Simulation summary

## Li2Dy2HfS6 in C2/m
DFT (r2SCAN) results
remark: 4f levels left out
distance to the convex hull: 17 meV atom⁻¹
crystal density: 4.97 g/cm^3
formation energy per atom including spin-orbit coupling: -2.021 eV/atom

## Ca2Al in C2/m, #12
DFT (r2SCAN) results
distance to the convex hull: 40 meV atom⁻¹
E_coh: 2.76 eV/atom
crystal density: 1.72 g/cm^3

## C8H9I3O2Te in P-1, #2
r2SCAN+rVV10 results
distance to the convex hull: 213 meV atom⁻¹
E_coh: 4.30 eV/atom
crystal density: 3.08 g/cm^3
formation energy per atom including spin-orbit coupling: -0.157 eV/atom

## Sb4O5F2 in P2_1, #4
r2SCAN+rVV10 results
distance to the convex hull: 38 meV atom⁻¹
E_coh: 4.15 eV/atom
crystal density: 5.20 g/cm^3
formation energy per atom including spin-orbit coupling: -1.668 eV/atom

## Cs2SrCd2Te4 in C2/m, #12
r2SCAN+rVV10 results
distance to the convex hull: 0.0 meV atom⁻¹
E_coh: 2.99 eV/atom
crystal density: 5.14 g/cm^3
formation energy per atom including spin-orbit coupling: -1.190 eV/atom

## CsYbCoO3 in Cmcm, #63
r2SCAN+U results
distance to the convex hull: 27 meV atom⁻¹
crystal density: 6.46 g/cm^3
formation energy per atom including spin-orbit coupling: -2.234 eV/atom

## Ba3CaRu2O9 in P63/mmc
DFT (r2SCAN) results
distance to the convex hull: 0.0 meV atom⁻¹
E_coh: 5.47 eV/atom
crystal density: 6.01 g/cm^3

## KSn2(PO4)3 in R-3
DFT (r2SCAN) results
distance to the convex hull: 0.0 meV atom⁻¹
E_coh: 5.16 eV/atom
crystal density: 3.90 g/cm^3
formation energy per atom including spin-orbit coupling: -2.290 eV/atom
measured: density = 3.9443 g/cm³ (NASICON type, single crystal, 298 K, X-ray density, single-crystal X-ray diffraction)

## MnScInS3 in Cmcm, #63
DFT (r2SCAN) results
distance to the convex hull: 93 meV atom⁻¹
E_coh: 4.41 eV/atom
crystal density: 3.89 g/cm^3

## KUSiO5 in C2/c, #15
r2SCAN+U results
distance to the convex hull: 42 meV atom⁻¹
crystal density: 5.28 g/cm^3

## Li2Tl2PaSe4 in C2/m, #12
r2SCAN+rVV10 results
distance to the convex hull: 18 meV atom⁻¹
E_coh: 4.02 eV/atom
crystal density: 6.89 g/cm^3
formation energy per atom including spin-orbit coupling: -1.142 eV/atom

## CmAt2 in R3m
r2SCAN+rVV10 results
distance to the convex hull: 0.0 meV atom⁻¹
crystal density: 9.34 g/cm^3
total magnetic moment: 8 μB per formula unit
formation energy per atom including spin-orbit coupling: -1.010 eV/atom

## C6H8B2O4 in P-1, #2
r2SCAN+rVV10 results
distance to the convex hull: 170 meV atom⁻¹
E_coh: 5.19 eV/atom
crystal density: 1.60 g/cm^3

## AgBi2CuSe4 in Pmn21
r2SCAN+rVV10 results
distance to the convex hull: 136 meV atom⁻¹
E_coh: 3.10 eV/atom
crystal density: 6.57 g/cm^3
formation energy per atom including spin-orbit coupling: -0.152 eV/atom

## C14H14IN3 in P-1
r2SCAN+rVV10 results
distance to the convex hull: 179 meV atom⁻¹
E_coh: 4.94 eV/atom
crystal density: 1.83 g/cm^3
formation energy per atom including spin-orbit coupling: -0.045 eV/atom

## La3BiO6 in R-3, #148
DFT (r2SCAN) results
distance to the convex hull: 56 meV atom⁻¹
E_coh: 6.17 eV/atom
crystal density: 6.61 g/cm^3
formation energy per atom including spin-orbit coupling: -3.006 eV/atom

## RbCaScCl6 in P-31c
r2SCAN+rVV10 results
distance to the convex hull: 22 meV atom⁻¹
E_coh: 4.26 eV/atom
crystal density: 2.28 g/cm^3

## Th(C2O4)2·2H2O in C2/c
r2SCAN+rVV10 results
distance to the convex hull: 68 meV atom⁻¹
E_coh: 5.58 eV/atom
crystal density: 3.57 g/cm^3
formation energy per atom including spin-orbit coupling: -1.635 eV/atom

## Ce6ZnSi2S14 in P3, #143
DFT (r2SCAN) results
distance to the convex hull: 0.0 meV atom⁻¹
E_coh: 5.20 eV/atom
crystal density: 4.48 g/cm^3

## Li3Ca2IrO6 in C2/m
DFT (r2SCAN) results
distance to the convex hull: 49 meV atom⁻¹
E_coh: 4.88 eV/atom
crystal density: 4.80 g/cm^3
formation energy per atom including spin-orbit coupling: -2.141 eV/atom

## BaHg2Br6 in C2/c, #15
r2SCAN+rVV10 results
distance to the convex hull: 60 meV atom⁻¹
E_coh: 2.55 eV/atom
crystal density: 5.52 g/cm^3
formation energy per atom including spin-orbit coupling: -1.151 eV/atom

## Ba5P2O2 in Fmmm, #69
r2SCAN+rVV10 results
distance to the convex hull: 30 meV atom⁻¹
E_coh: 4.60 eV/atom
crystal density: 4.65 g/cm^3

## SrLaCuTeS2 in Cmcm
r2SCAN+rVV10 results
distance to the convex hull: 80 meV atom⁻¹
E_coh: 4.93 eV/atom
crystal density: 4.83 g/cm^3
formation energy per atom including spin-orbit coupling: -1.763 eV/atom

## As2Se3 in P-1, #2
r2SCAN+rVV10 results
distance to the convex hull: 21 meV atom⁻¹
E_coh: 2.96 eV/atom
crystal density: 4.63 g/cm^3
measured: As2Se3 (amorphous): density = 4.58 g/cm³ (298 K); As2Se3 (phase not stated): cohesive energy = 2.93 eV per atom (heats of formation)